DFT results

According to DFT-r2SCAN, BaSrMg (F-43m) has a unit cell volume of 636.4 Å³ and a number of atoms in the cell of 12. According to GAM, Ba4Mg4As3PO2 (No. 38) has a unit cell volume of 695.9 Å³ and a number of atoms in the cell of 28. According to r2SCAN+rVV10, Cd2ZnBeS4 (I-4) has a unit cell volume of 325.9 Å³ and a number of formula units Z of 2. At the DFT-r2SCAN level, ErMgGa3 (I-4m2) shows a unit cell volume (10 atoms) of 193.2 Å³. According to DFT-PBEsol, CaSiGe (R3m) has a unit cell volume (hexagonal axes) of 204.8 Å³, a number of atoms in the cell of 9 and a volume per atom of 22.76 Å³. According to DFT-r2SCAN, Sr2PtSi2 (strontium platinum silicide) (No. 12) has a unit cell volume of 487.8 Å³, a number of atoms in the cell of 20 and a volume per atom of 24.39 Å³. At the PET-OMat-S (machine-learned potential) level, Ni5CuGe2 (nickel copper germanide) (No. 166) shows a unit cell volume (hexagonal axes, 24 atoms) of 277.5 Å³. At the r2SCAN+rVV10 level, FeGe8As7Te20 (No. 8) shows a unit cell volume (Z = 2) of 1945 Å³ and a volume per atom of 27.02 Å³. At the vdW-DF3-opt2 level, SiSO (No. 24) shows a unit cell volume of 217.2 Å³, a number of atoms in the cell of 12 and a volume per atom of 18.10 Å³. According to DFT (LDA), In3Ga3Sb2P4 (No. 8) has a unit cell volume of 598.5 Å³ and a number of atoms in the cell of 24. At the DFT-HSE06 level, VSiO3 (No. 15) shows a unit cell volume (40 atoms) of 420.0 Å³. At the DFT-PBEsol level, YNbSe4 (yttrium niobium selenide) (No. 88) shows a unit cell volume of 607.7 Å³ and a number of atoms in the cell of 24. At the r2SCAN+U level, NiGeO3 (No. 33) shows a unit cell volume (Z = 8) of 416.4 Å³. According to rev-vdW-DF2, Zr2Se3Te (No. 12) has a unit cell volume of 636.2 Å³ and a number of formula units Z of 4. According to DFT-r2SCAN, RbScRu2O6 (rubidium scandium ruthenium oxide) (No. 121) has a unit cell volume (20 atoms) of 234.1 Å³ and a volume per atom of 11.71 Å³. According to r2SCAN+rVV10, ZnInSnN3 (zinc indium tin nitride) (No. 21) has a unit cell volume of 337.7 Å³ and a number of atoms in the cell of 24. According to MACE-MPA-0 (machine-learned potential), BaAg2SnTe3Se (No. 1) has a unit cell volume (Z = 1) of 270.2 Å³. At the DFT-PBE level, RbLi2I3 (rubidium lithium iodide) (No. 71) shows a unit cell volume of 436.7 Å³ and a number of atoms in the cell of 12. According to SevenNet-0 (machine-learned potential), CdTiO2S (No. 123) has a unit cell volume (5 atoms) of 73.75 Å³. According to DFT-PBEsol, ordered Sr0.5Ca0.5O (No. 123) has a unit cell volume (4 atoms) of 61.14 Å³. At the vdW-DF level, YCuW2O8 (yttrium copper tungsten oxide) (No. 2) shows a unit cell volume (12 atoms) of 162.9 Å³. At the DFT (LDA) level, Sc2GaN3 (scandium gallium nitride) (No. 47) shows a unit cell volume (Z = 2) of 124.5 Å³. At the MACE-MPA-0 (machine-learned potential) level, the Hf-Ru-Ni compound Hf5Ru4Ni (No. 123) shows a unit cell volume (10 atoms) of 168.9 Å³. According to r2SCAN+rVV10, W3MoSe4Te4 (No. 25) has a unit cell volume (12 atoms) of 280.6 Å³ and a volume per atom of 23.38 Å³. According to DFT-PBEsol, the Fe-Co-Ni compound FeCoNi3 (No. 160) has a unit cell volume (hexagonal axes, 15 atoms) of 157.8 Å³. According to PET-OMat-S (machine-learned potential), wolframite-type FeVO4 (P2/c) (remark: not the ground state) has a unit cell volume of 123.5 Å³ and a number of formula units Z of 2. At the r2SCAN+rVV10 level, Ac6PtI10 (P-1) shows a unit cell volume of 774.5 Å³ and a number of atoms in the cell of 17. According to OFR2, Ti4CN (No. 65) has a unit cell volume of 151.0 Å³ and a number of formula units Z of 2. At the r2SCAN+rVV10 level, Ca3PuTe4 (calcium plutonium telluride) (No. 123) shows a unit cell volume (Z = 1) of 255.5 Å³. At the DFT-r2SCAN level, Ba3NiTe4 (P4/nmm) shows a unit cell volume (16 atoms) of 593.0 Å³ and a volume per atom of 37.06 Å³. At the DFT (LDA) level, Ga5Al3N3Sb5 (No. 156) shows a unit cell volume of 335.0 Å³ and a number of formula units Z of 1. According to PET-OMat-S (machine-learned potential), the Pt-Co compound PtCo5 (No. 189) has a unit cell volume of 70.32 Å³ and a number of formula units Z of 1.